{"formula": "tetragonal Ag₄TiTe₄", "sg": "#121", "xc": "r2SCAN+rVV10 and r2SCAN", "maximum squared thickness-shear coupling factor [%]": 4.3, "maximum e_31,f of a clamped film [C/m²]": 0.28, "highest figure of merit for piezoelectric energy harvesting [GPa]": 0.8}
{"formula": "orthorhombic CaZn₂Ti₂O₇", "sg": "#44", "xc": "DFT-r2SCAN", "maximum squared thickness-shear coupling factor [%]": 8.7, "maximum e_31,f of a clamped film [C/m²]": 0.88, "highest figure of merit for piezoelectric energy harvesting [GPa]": 6.9}
{"formula": "chalcopyrite MgGeAs₂", "xc": "DFT-r2SCAN", "maximum squared thickness-shear coupling factor [%]": 0.1, "maximum e_31,f of a clamped film [C/m²]": 0.06, "highest figure of merit for piezoelectric energy harvesting [GPa]": 0}
{"formula": "tetragonal MgZnSe₂", "sg": "#115", "xc": "r2SCAN+rVV10 and r2SCAN", "maximum squared thickness-shear coupling factor [%]": 1.4, "maximum e_31,f of a clamped film [C/m²]": 0.18, "highest figure of merit for piezoelectric energy harvesting [GPa]": 0.4}
{"formula": "tetragonal SrCaCu₂F₈", "sg": "#82", "xc": "r2SCAN and HSE06", "maximum squared thickness-shear coupling factor [%]": 0.9, "maximum e_31,f of a clamped film [C/m²]": 0.29, "highest figure of merit for piezoelectric energy harvesting [GPa]": 0.95}
{"formula": "rhombohedral Ca₃Si₉B₃₆C", "sg": "#160", "xc": "DFT-r2SCAN", "maximum squared thickness-shear coupling factor [%]": 0.0, "maximum e_31,f of a clamped film [C/m²]": 0.00, "highest figure of merit for piezoelectric energy harvesting [GPa]": 0}
{"formula": "MgAl2TiO6", "sg": "R3", "xc": "DFT-r2SCAN", "maximum squared thickness-shear coupling factor [%]": 2.8, "maximum e_31,f of a clamped film [C/m²]": 1.01, "highest figure of merit for piezoelectric energy harvesting [GPa]": 8.2}
{"formula": "NaCaBe2(BO3)2F", "sg": "Cc", "xc": "DFT-r2SCAN", "maximum squared thickness-shear coupling factor [%]": 3.0, "maximum e_31,f of a clamped film [C/m²]": 0.54, "highest figure of merit for piezoelectric energy harvesting [GPa]": 4.0}
{"formula": "La3CuSnS7", "sg": "P63", "xc": "DFT-r2SCAN", "maximum squared thickness-shear coupling factor [%]": 22.4, "maximum e_31,f of a clamped film [C/m²]": 1.64, "highest figure of merit for piezoelectric energy harvesting [GPa]": 12.5}
{"formula": "HgBeS2", "sg": "Pna21", "xc": "DFT-r2SCAN", "maximum squared thickness-shear coupling factor [%]": 1.7, "maximum e_31,f of a clamped film [C/m²]": 0.39, "highest figure of merit for piezoelectric energy harvesting [GPa]": 1.3}
{"formula": "AlCrSbO6", "sg": "P42nm", "xc": "r2SCAN+U and HSE06", "maximum squared thickness-shear coupling factor [%]": 0.0, "maximum e_31,f of a clamped film [C/m²]": 0.07, "highest figure of merit for piezoelectric energy harvesting [GPa]": 0.04}
{"formula": "orthorhombic La₃GaO₆", "sg": "#36", "xc": "DFT-r2SCAN", "maximum squared thickness-shear coupling factor [%]": 0.6, "maximum e_31,f of a clamped film [C/m²]": 0.35, "highest figure of merit for piezoelectric energy harvesting [GPa]": 0.9}
{"formula": "tetragonal AgAlGeTe₄", "sg": "#82", "xc": "r2SCAN+rVV10 and r2SCAN", "maximum squared thickness-shear coupling factor [%]": 0.5, "maximum e_31,f of a clamped film [C/m²]": 0.13, "highest figure of merit for piezoelectric energy harvesting [GPa]": 0.14}
{"formula": "rhombohedral LaY₂ScSe₆", "sg": "#146", "xc": "r2SCAN+rVV10 and r2SCAN", "maximum squared thickness-shear coupling factor [%]": 0.9, "maximum e_31,f of a clamped film [C/m²]": 0.26, "highest figure of merit for piezoelectric energy harvesting [GPa]": 0.44}
{"formula": "trigonal YCuSe₂", "sg": "#156", "xc": "DFT-r2SCAN", "maximum squared thickness-shear coupling factor [%]": 1.1, "maximum e_31,f of a clamped film [C/m²]": 0.23, "highest figure of merit for piezoelectric energy harvesting [GPa]": 0.36}
{"formula": "orthorhombic Cu₂In₂O₅", "sg": "#33", "xc": "r2SCAN and HSE06", "maximum squared thickness-shear coupling factor [%]": 0.0, "maximum e_31,f of a clamped film [C/m²]": 0.09, "highest figure of merit for piezoelectric energy harvesting [GPa]": 0.08}
{"formula": "monoclinic AgZnGaTe₃", "sg": "#8", "xc": "r2SCAN+rVV10 and r2SCAN", "maximum squared thickness-shear coupling factor [%]": 0.3, "maximum e_31,f of a clamped film [C/m²]": 0.10, "highest figure of merit for piezoelectric energy harvesting [GPa]": 0.1}
{"formula": "monoclinic ZnFeSnF₆", "sg": "#5", "xc": "r2SCAN+U and HSE06", "maximum squared thickness-shear coupling factor [%]": 12.4, "maximum e_31,f of a clamped film [C/m²]": 0.46, "highest figure of merit for piezoelectric energy harvesting [GPa]": 1.2}
{"formula": "huntite-type NdGa₃(BO₃)₄", "xc": "DFT-r2SCAN", "maximum squared thickness-shear coupling factor [%]": 13.3, "maximum e_31,f of a clamped film [C/m²]": 1.72, "highest figure of merit for piezoelectric energy harvesting [GPa]": 29.6}
{"formula": "ferroelectric Sn₂P₂S₆", "xc": "DFT-r2SCAN", "maximum squared thickness-shear coupling factor [%]": 16.1, "maximum e_31,f of a clamped film [C/m²]": 0.77, "highest figure of merit for piezoelectric energy harvesting [GPa]": 1.6}
{"formula": "tetragonal KSb₄F₁₃", "sg": "#82", "xc": "DFT-r2SCAN", "maximum squared thickness-shear coupling factor [%]": 7.5, "maximum e_31,f of a clamped film [C/m²]": 0.51, "highest figure of merit for piezoelectric energy harvesting [GPa]": 1.9}
{"formula": "FeTa3(PO4)6", "sg": "R3", "xc": "r2SCAN+U and HSE06", "maximum squared thickness-shear coupling factor [%]": 0.1, "maximum e_31,f of a clamped film [C/m²]": 0.10, "highest figure of merit for piezoelectric energy harvesting [GPa]": 0.13}
{"formula": "Sr3CaSn4O12", "sg": "Pm", "xc": "DFT-r2SCAN", "maximum squared thickness-shear coupling factor [%]": 0.2, "maximum e_31,f of a clamped film [C/m²]": 0.23, "highest figure of merit for piezoelectric energy harvesting [GPa]": 0.39}
{"formula": "AgCuGa2Te2Se2", "sg": "C2", "xc": "r2SCAN+rVV10 and r2SCAN", "maximum squared thickness-shear coupling factor [%]": 0.1, "maximum e_31,f of a clamped film [C/m²]": 0.08, "highest figure of merit for piezoelectric energy harvesting [GPa]": 0.1}